When YbEuH2I2 in P4mm, tetragonal is calculated with HSE06, the calculated least direct gap is 2.29 eV.